Calculated properties

crystal  space group  system  theory  remark  result
Mn2InSn  P4/mmm, #123  -  r2SCAN meta-GGA  not the ground state  calculated VBM–CBM gap 0.0 eV
BaGaN  C2/m, #12  neutral nitrogen vacancy (V(N)), N-rich  r2SCAN meta-GGA  -  formation energy 1.3 eV
Au3Sn2Bi2  C2/m, #12  -  r²SCAN+rVV10  -  absorption cross section per particle volume (C_abs/V) for a small sphere immersed in water, 400 to 700 nm 12 μm²/μm³; absorption cross section per particle volume (C_abs/V) for a small sphere immersed in water, 700 to 1350 nm 3.3 μm²/μm³
NiRhIr2  I-4m2, #119  -  r²SCAN + spin-orbit coupling  -  magnetocrystalline anisotropy constant 2.40 MJ/m³; magnetocrystalline energy 0.79 meV per magnetic atom; μ₀H_K 24 T; hardness parameter κ 6.83; theoretical limit of the magnetic energy product (BH)_max 13 kJ/m³; spin-only saturation magnetization μ₀M_s 0.25 T
KAgTe  P63/mmc, #194  -  WC  -  lowest zone-center optical phonon frequency (negative if imaginary) 36.68 cm^-1
Li2CaGeO4  I-42m, #121  -  r2SCAN meta-GGA  -  Li-site Vzz 0.30 ×10²¹ V/m²; quadrupole asymmetry parameter for lithium 0.00; Li quadrupolar coupling constant CQ (absolute value) 0.288 MHz; highest ν_NQR(Li) 0.144 MHz; Ca-site Vzz 1.74 ×10²¹ V/m²; quadrupole asymmetry parameter for calcium 0.00
Sr3Sc4O9  R3, #146  -  r2SCAN meta-GGA  -  density ρ 4.45 g/cm^3; decomposition energy ΔEd (compound minus competing phases) 39 meV atom⁻¹; E_coh 6.47 eV/atom
TlTaF8  P-1  -  r²SCAN+rVV10  -  incompressibility 24 GPa
Au2Cu2Sn  P4/mbm, #127  substitutional antimony on the tin site (Sb(Sn)), 1/6 substitution  HSE06 hybrid DFT  -  DOS within ~0.4 eV of EF 0.216 states/eV per atom
RbNa2Pu2O7  Cmcm, #63  -  r2SCAN meta-GGA  -  electron effective mass along the a axis 2.3 m_0; me*[010] 4.6 m_0; me*[001] 15 m_0
BaSr2Ni  Pnna, #52  -  r2SCAN meta-GGA  -  intraband plasma frequency 1.35 eV; vF,rms 2.67 ×10⁵ m/s; product of resistivity and mean free path 77.7 ×10⁻¹⁶ Ω m²; minimum unscreened plasma frequency 1.14 eV; largest principal value of ωp 1.52 eV; resistivity × MFP along the best axis 57.8 ×10⁻¹⁶ Ω m²
Ba3LaTe4  Cmmm, #65  -  r²SCAN+rVV10  -  11 component of the elastic stiffness tensor in Voigt notation 65.3 GPa; 12 component of the elastic stiffness tensor in Voigt notation 9.8 GPa; 13 component of the elastic stiffness tensor in Voigt notation 41.1 GPa; 22 component of the elastic stiffness tensor in Voigt notation 96.4 GPa; 23 component of the elastic stiffness tensor in Voigt notation 9.0 GPa; 33 component of the elastic stiffness tensor in Voigt notation 64.9 GPa
C8H4BrNO3  Pna21, #33  -  HSE06 hybrid DFT  -  calculated minimum direct energy gap 3.58 eV; calculated fundamental gap including spin–orbit effects 3.58 eV
Lu2SiAt2  R-3m, #166  -  r²SCAN+rVV10 shifted to the HSE06 gap  -  calculated optical absorption onset relative to Eg 0.63 eV; direct optical absorption onset E_onset at 10 μm⁻¹ 1.09 eV; direct contribution to the absorption coefficient at 589 nm 38 per μm; maximum theoretical PV efficiency for a 0.5-micrometer-thick absorber (direct absorption only) 6.8 %
RuBrCl3  C2/m, #12  -  r²SCAN+rVV10  -  energy offset ΔE to the next same-spin valence band 0.00 eV
ErScS3  Pnma, #62  -  r2SCAN meta-GGA  -  mean on-site interatomic force constant (IFC) for Er 115 N/m; mean on-site interatomic force constant (IFC) for Sc 149 N/m; mean on-site interatomic force constant (IFC) for S 118 N/m
Ti3Ni4Zn  R-3m  -  r2SCAN meta-GGA  -  wavelength of the dip in R(λ) 650 nm; R at the reflectance dip 41 %
K3Ag3SbAs  R3m  -  rev-vdW-DF2  doubtful: it includes the strain energy of another functional's geometry  E_form -0.3 eV/atom
Sc8RuAg2  C2/m, #12  (001) surface plane  r2SCAN meta-GGA  -  γ_surf 1.4 J/m2
Cs3RbK2P2  P3m1  -  r2SCAN meta-GGA  -  harmonic mean of the directional hole effective masses 1.738 m_0
LiNdGe  P-62m, #189  -  r²SCAN + spin-orbit coupling  The undoped crystal's own electrons and holes change the coefficient by 10 μV/K or more up to 10²⁰ per cm³ at 300 K, up to 10²⁰ at 600 K and up to 10²¹ at 900 K, and the second set's often at heavier doping and lower temperature too. Those values, of which some even have their sign reversed, hang on the overlap, and on giving electrons and holes the same relaxation time. r2SCAN can close a real gap. In the DFT code and without spin-orbit coupling, HSE06 gives these bands no gap  300 K thermoelectric power (TEP) without doping -53 μV/K; 600 K thermoelectric power (TEP) without doping -43 μV/K; 900 K thermoelectric power (TEP) without doping -30 μV/K
Cr4ZnGaC2  P-6m2, #187  -  r2SCAN meta-GGA  -  4p orbital population per Ga atom (occupied states) 2.2; occupied Ga 4p band centre relative to EF -3.45 eV; 2p orbital population per C atom (occupied states) 3.3; occupied C 2p band centre relative to EF -4.58 eV
La2Au3InGe4  P-4m2, #115  -  r2SCAN meta-GGA  -  4p orbital population per Ge atom (occupied states) 2.9; occupied Ge 4p band centre relative to EF -3.73 eV
melt-quenched amorphous Si35Sr7.2O19.1N38.7  -  -  r²SCAN+rVV10  a learned potential made the glass  density ρ 3.15 g/cm^3